Computed values

Formula; Symmetry; experiment; Functional; CV at 50 K [J/(mol K)]; CV at 100 K [J/(mol K)]; CV at 200 K [J/(mol K)]; CV at 298 K [J/(mol K)]; CV at 600 K [J/(mol K)]; CV at 1000 K [J/(mol K)]
MgBeS2; I-42d; -; r²SCAN; 10.0; 32.4; 65.6; 80.8; 94.4; 97.6
In2Ga3P3S3; Pmm2; -; r²SCAN; 69; 136; 216; 244; 266; 272
BaCa2As2; P-3m1; -; r²SCAN+rVV10; 48.0; 90.0; 114.0; 119.5; 123.5; 124.0
NiBe; Pm-3m; -; r²SCAN; 3.2; 13.8; 30.0; 38.6; 46.6; 48.6
sodium sulfite (Na2SO3); P-3; heat capacity = 120.1 J/(mol K) (298 K); r²SCAN; 26.4; 64.8; 97.8; 114.0; 136.2; 144.0
Cd3BeO4; Pmn21; -; r²SCAN; 41.6; 73.6; 124.8; 155.2; 185.6; 194.4
KVOF4; P21/c; -; r²SCAN; 40.6; 79.1; 120.4; 140.7; 163.1; 170.1
Sr4BiO6; R-3c; -; r²SCAN; 65; 145; 220; 246; 267; 272
Sr2PtSnO6; P21/c; -; r²SCAN; 36; 96; 167; 201; 235; 244
Ba4MnSb3O12; Im-3m; -; r²SCAN+U; 90; 220; 368; 428; 478; 492
LiMoO2(PO4); P21/c; -; r²SCAN; 20.7; 59.4; 116.1; 150.3; 196.2; 213.3
BaAl2P2; P21/c; -; r²SCAN; 28.0; 61.0; 97.5; 110.5; 121.0; 123.5
Sr3GaRhO6; R-3c; -; r²SCAN; 38; 107; 188; 226; 260; 268
Ba3SrTa2O9; P63/m; -; r²SCAN; 90; 172; 262; 308; 352; 366
CuGaSnSe4; I-4; -; r²SCAN+rVV10; 64.4; 119.0; 156.1; 165.9; 172.2; 173.6
Ta4Ni2C; Fd-3m; -; r²SCAN; 44.1; 100.8; 138.6; 153.3; 168.0; 172.2
BaY2Te4; Pnma; -; r²SCAN+rVV10; 91.7; 143.5; 165.9; 170.8; 173.6; 174.3
NaSi2N3; Cmc21; -; r²SCAN; 4.8; 25.2; 64.2; 90.6; 127.2; 140.4
Rb2SrV4O12; P4/nbm; -; r²SCAN; 108; 201; 304; 359; 431; 456
lutetium oxyorthosilicate (Lu2SiO5); P21/c; -; r²SCAN; 24.0; 61.6; 113.6; 144.0; 180.0; 192.0
zinc disulfide (ZnS2); Pa-3; -; r²SCAN; 17.1; 40.2; 60.3; 67.2; 72.6; 74.1
Y2NiCoO6; P21/c; -; r²SCAN+U; 20; 69; 151; 193; 233; 243
RbMoO(PO4)Cl; P4/nmm; -; r²SCAN+U; 47.7; 91.8; 137.7; 163.8; 200.7; 214.2
MAX-phase Zr2InN; -; -; r²SCAN; 21.6; 50.8; 76.8; 87.2; 96.4; 98.4
CuAlGeTe4; I-4; -; r²SCAN+rVV10; 72.8; 122.5; 156.1; 165.9; 172.2; 173.6
Y2SnSe4; C2/m; -; r²SCAN+rVV10; 75.6; 133.0; 162.4; 168.7; 172.9; 174.3
cesium dithionate (Cs2S2O6); P63mc; -; r²SCAN; 78; 115; 153; 178; 218; 236
Ni2Te3O8; C2/c; -; r²SCAN+U; 46; 113; 204; 252; 302; 316
Li3Ba2TaN4; C2/c; -; r²SCAN; 49; 98; 163; 198; 233; 243
Zn3InAlO6; R3m; -; r²SCAN; 31; 81; 163; 209; 255; 267
Ba2MgTeO6; Fm-3m; -; r²SCAN; 33; 89; 163; 199; 234; 244
Hf3Ge2; P4/mbm; -; r²SCAN; 40.0; 85.0; 112.0; 119.0; 123.0; 124.0